According to DFT-r2SCAN, Na4MoSe5 (sodium molybdenum selenide) (R-3m) has a max. atomic moment of 0.42 μB, a saturation magnetic polarisation Js of 0.02 T, a Fermi-level spin polarization magnitude of 78 % and a ferromagnetic stabilization energy relative to the lowest competing magnetic order of 9 meV per magnetic atom.

According to DFT-PBEsol, Y3InS (yttrium indium sulfide) (Pm-3m) has a lowest zone-centre optic mode frequency (negative when imaginary) of 60.48 cm^-1.